Computed values

formula	symmetry	method	result	experimental value
Sc$_4$Be$_3$Ge$_4$	R3m	r2SCAN meta-GGA	ρ 4.56 g/cc; cohesive energy (E$_{coh}$) 4.58 eV atom⁻¹; total density of states (TDOS) at E$_F$ 0.347 per eV per atom	-
NaGdTe$_2$	R$\bar{3}$m	r2SCAN+rVV10	ρ 5.72 g/cc; formation energy ΔE$_{cp}$ relative to the most competing phases -105 meV/atom; cohesive energy (E$_{coh}$) 4.16 eV atom⁻¹	-
TaSe2Cl2	P-1	r2SCAN+rVV10	ρ 5.76 g/cc; formation energy ΔE$_{cp}$ relative to the most competing phases 57 meV/atom; cohesive energy (E$_{coh}$) 4.38 eV atom⁻¹	-
HgInSbTe	Pmm2	r2SCAN+rVV10	ρ 6.69 g/cc; cohesive energy (E$_{coh}$) 2.33 eV atom⁻¹; total density of states (TDOS) at E$_F$ 0.00 per eV per atom	-
MgSiF$_6$	R$\bar{3}$	r2SCAN meta-GGA	ρ 3.09 g/cc; formation energy ΔE$_{cp}$ relative to the most competing phases -60 meV/atom; cohesive energy (E$_{coh}$) 5.07 eV atom⁻¹	-
K$_2$MnAuBr$_6$	P2$_1$/c	r2SCAN+U	ρ 4.41 g/cc	-
Na2Zn3S4	Ibam	r2SCAN+rVV10	ρ 3.37 g/cc; formation energy ΔE$_{cp}$ relative to the most competing phases 92 meV/atom; cohesive energy (E$_{coh}$) 3.18 eV atom⁻¹	-
AlTiSe$_3$	Pnma	r2SCAN meta-GGA	ρ 4.18 g/cc; formation energy ΔE$_{cp}$ relative to the most competing phases 20 meV/atom; cohesive energy (E$_{coh}$) 4.33 eV atom⁻¹; total density of states (TDOS) at E$_F$ 0.12 per eV per atom	-
HfZrCu	I4mm	r2SCAN meta-GGA	ρ 9.74 g/cc; cohesive energy (E$_{coh}$) 5.46 eV atom⁻¹; total density of states (TDOS) at E$_F$ 0.483 per eV per atom	-
K$_2$FeIO$_6$	P$\bar{3}$m1	r2SCAN+U	ρ 3.60 g/cc; formation energy ΔE$_{cp}$ relative to the most competing phases 112 meV/atom	-
LaCuGe2	Cmcm	r2SCAN meta-GGA	ρ 7.17 g/cc; formation energy ΔE$_{cp}$ relative to the most competing phases -18 meV/atom; cohesive energy (E$_{coh}$) 4.57 eV atom⁻¹; total density of states (TDOS) at E$_F$ 0.27 per eV per atom	-
Cs$_2$CrTiCl$_6$	P2/c	r2SCAN+U	ρ 3.32 g/cc; formation energy ΔE$_{cp}$ relative to the most competing phases 2 meV/atom	-
Cs$_2$SrBr$_4$	I$\bar{4}$2d	r2SCAN+rVV10	ρ 4.29 g/cc; formation energy ΔE$_{cp}$ relative to the most competing phases 60 meV/atom; cohesive energy (E$_{coh}$) 3.52 eV atom⁻¹	-
CsSb$_3$F$_{10}$	Cm	r2SCAN meta-GGA	ρ 4.14 g/cc; formation energy ΔE$_{cp}$ relative to the most competing phases 46 meV/atom; cohesive energy (E$_{coh}$) 3.79 eV atom⁻¹	-
ZrV$_2$H$_4$	I4$_1$/a	r2SCAN+D4	ρ 5.69 g/cc; formation energy ΔE$_{cp}$ relative to the most competing phases 37 meV/atom; total density of states (TDOS) at E$_F$ 0.46 per eV per atom	-
Ti3Cr3SbAs2	P-62m	r2SCAN meta-GGA	ρ 6.47 g/cc; formation energy ΔE$_{cp}$ relative to the most competing phases 150 meV/atom; cohesive energy (E$_{coh}$) 4.11 eV atom⁻¹; total density of states (TDOS) at E$_F$ 0.49 per eV per atom	-
RhNbI$_7$	C2/m	r2SCAN+rVV10	ρ 5.97 g/cc; formation energy ΔE$_{cp}$ relative to the most competing phases 45 meV/atom; cohesive energy (E$_{coh}$) 2.96 eV atom⁻¹	-
Sn$_2$TeI$_2$	P$\bar{3}$m1	r2SCAN meta-GGA	ρ 5.27 g/cc; formation energy ΔE$_{cp}$ relative to the most competing phases 13 meV/atom; cohesive energy (E$_{coh}$) 2.67 eV atom⁻¹	-
YPt$_3$Ge	P4mm	r2SCAN meta-GGA	ρ 13.29 g/cc; formation energy ΔE$_{cp}$ relative to the most competing phases -1 meV/atom; cohesive energy (E$_{coh}$) 5.99 eV atom⁻¹; total density of states (TDOS) at E$_F$ 0.39 per eV per atom	-
TaNiGe	Pnma	r2SCAN meta-GGA	ρ 12.37 g/cc; formation energy ΔE$_{cp}$ relative to the most competing phases -77 meV/atom; cohesive energy (E$_{coh}$) 5.95 eV atom⁻¹; total density of states (TDOS) at E$_F$ 0.45 per eV per atom	-
CsPtP	P21/c	r2SCAN meta-GGA	ρ 6.97 g/cc; formation energy ΔE$_{cp}$ relative to the most competing phases -69 meV/atom; cohesive energy (E$_{coh}$) 3.98 eV atom⁻¹; total density of states (TDOS) at E$_F$ 0.18 per eV per atom	-
BiAlO3	Pbcm	r2SCAN meta-GGA	ρ 6.39 g/cc; formation energy ΔE$_{cp}$ relative to the most competing phases 43 meV/atom; cohesive energy (E$_{coh}$) 5.15 eV atom⁻¹	BiAlO3 (perovskite, R3c): density = 8.201 g/cm³ (from unit-cell volume)
GaPBr$_4$Cl$_4$	I$\bar{4}$	r2SCAN+D4	ρ 2.90 g/cc; formation energy ΔE$_{cp}$ relative to the most competing phases -4 meV/atom	-
CaZnIn	P$\bar{6}$2m	r2SCAN meta-GGA	ρ 5.19 g/cc; cohesive energy (E$_{coh}$) 2.40 eV atom⁻¹; total density of states (TDOS) at E$_F$ 0.45 per eV per atom	-